Calculated properties

According to the Bethe-Salpeter equation (on r²SCAN's bands), Na2NbVN4 (Pc) has a BSE-calculated electron–hole binding energy of the lowest-lying spin-singlet exciton of 0.269 eV and a splitting between the lowest singlet and the first non-dark singlet of 0.000 meV.
According to the Bethe-Salpeter equation (on r²SCAN's bands), Rb₂K₂Nb₂O₇ (#164) (gap: G0W0) has a BSE-calculated electron–hole binding energy of the lowest-lying spin-singlet exciton of 0.974 eV, an energy offset ΔE of the lowest optically bright exciton from the lowest singlet state of 200 meV, a splitting between the lowest singlet and the first non-dark singlet of 0.000 meV, a total oscillator strength of the lowest bright exciton of 0.23 per nm³, an oscillator strength of the first bright exciton along its strongest polarization direction of 0.7 per nm³ and an exciton singlet–triplet splitting of 250.9 meV.
At the the Bethe-Salpeter equation (on r²SCAN's bands) level, LuAl3Se6 (P-31c) (gap: HSE06) shows a BSE-calculated electron–hole binding energy of the lowest-lying spin-singlet exciton of 0.574 eV and an exciton singlet–triplet splitting of 105.2 meV.
At the the Bethe-Salpeter equation (on r²SCAN's bands) level, W₂O₅Cl₂ (#12) (gap: HSE06) shows a BSE-calculated electron–hole binding energy of the lowest-lying spin-singlet exciton of 0.784 eV, an energy offset ΔE of the lowest optically bright exciton from the lowest singlet state of 422 meV, a total oscillator strength of the lowest bright exciton of 0.43 per nm³ and an exciton singlet–triplet splitting of 229.5 meV.